When ThGaN (Cmcm, #63) (wavelength: 1064, thickness: 10) is calculated with r2SCAN, the polarization contrast in reflectance at 1064 nm is 55 points.